Calculated properties

Q: What does r2SCAN give for Ru2AlP (space group Cmcm)?
A: The conventional cell volume is 215.3 Å³, the number of formula units Z is 4 and the volume per atom is 13.46 Å³.

Q: What does r2SCAN give for Mg6HgCd2 (space group P-62m)?
A: The conventional cell volume (Z = 1) is 192.1 Å³.

Q: What does PET-OMat-S (machine-learned potential) give for rhombohedral ScYN2 (space group R-3m, no. 166)?
A: The conventional cell volume (hexagonal axes, Z = 6) is 314.7 Å³.

Q: What does PBEsol give for orthorhombic PdIn2 (space group Fddd, no. 70)?
A: The conventional cell volume is 960.4 Å³, the number of formula units Z is 16 and the volume per atom is 20.01 Å³.

Q: What does PBEsol give for SnGe2 (space group Pnnm)?
A: The conventional cell volume (Z = 2) is 141.2 Å³ and the volume per atom is 23.53 Å³.

Q: What does HSE06 give for rhombohedral TaMoSi3C5 (space group R3m, no. 160)?
A: The conventional cell volume (hexagonal axes) is 346.5 Å³ and the number of formula units Z is 3.

Q: What does MACE-MPA-0 (machine-learned potential) give for tetragonal ordered EuHg0.5Cd0.5 (space group I4/mmm, no. 139)?
A: The conventional cell volume is 244.6 Å³ and the number of atoms in the cell is 8.

Q: What does SCAN+rVV10 give for Li2InGaSe4 (space group I-4)?
A: The conventional cell volume is 389.4 Å³ and the number of atoms in the cell is 16.

Task: estimate the r2SCAN result for HfMo3O6 (space group P-1).
Answer: conventional cell volume 474.0 Å³ and number of atoms in the cell 40

Q: What does PBE give for monoclinic PbS3O6 (space group C2, no. 5)?
A: The conventional cell volume is 377.2 Å³ and the number of formula units Z is 2.

Q: What does HSEsol give for orthorhombic WMoGeSi3 (space group Amm2, no. 38)?
A: The conventional cell volume (12 atoms) is 161.7 Å³.

Q: What does r2SCAN give for monoclinic Y3CoCu (space group C2/m, no. 12)?
A: The conventional cell volume is 476.2 Å³, the number of atoms in the cell is 20 and the volume per atom is 23.81 Å³.

Task: estimate the r2SCAN result for Sr2Mg3S5 (space group P3).
Answer: conventional cell volume (80 atoms) 1757 Å³ and volume per atom 21.96 Å³

Q: What does PBEsol give for orthorhombic TaNbO5 (space group Pmc2_1, no. 26)?
A: The conventional cell volume (Z = 2) is 242.4 Å³.

Task: estimate the HSE06 result for AgBe2AlO4 (space group P-3m1).
Answer: conventional cell volume 70.72 Å³ and number of atoms in the cell 8

Task: estimate the HSE06 result for orthorhombic CaSnPbTe3 (space group Imm2, no. 44).
Answer: conventional cell volume 399.8 Å³, number of atoms in the cell 12 and volume per atom 33.32 Å³

Q: What does r2SCAN give for tetragonal PdPtSi2 (space group P4mm, no. 99)?
A: The conventional cell volume (4 atoms) is 57.47 Å³.

Task: estimate the rev-vdW-DF2 result for delta1-molybdenum mononitride.
Answer: conventional cell volume 20.44 Å³ and number of atoms in the cell 2

Q: What does PBEsol give for orthorhombic TlAlNP (space group Pmc2_1, no. 26)?
A: The conventional cell volume (Z = 2) is 144.4 Å³.

Task: estimate the PET-OMat-S (machine-learned potential) result for monoclinic PtRu2NiGe4 (space group Pm, no. 6).
Answer: conventional cell volume 121.8 Å³ and number of formula units Z 1

Task: estimate the MACE-MPA-0 (machine-learned potential) result for rhombohedral Ba2LaTaO6 (space group R-3, no. 148).
Answer: conventional cell volume (hexagonal axes) 498.5 Å³ and number of atoms in the cell 30

Q: What does PBEsol give for TiSnSi2O8 (space group Pmmm)?
A: The conventional cell volume (12 atoms) is 115.7 Å³.

Q: What does r2SCAN+U give for triclinic CsK2V3F12 (space group P-1, no. 2)?
A: The conventional cell volume is 310.5 Å³, the number of formula units Z is 1 and the volume per atom is 17.25 Å³.

Task: estimate the r2SCAN result for rhombohedral TiO(OH) (space group R3m, no. 160).
Answer: conventional cell volume (hexagonal axes) 113.3 Å³ and number of atoms in the cell 12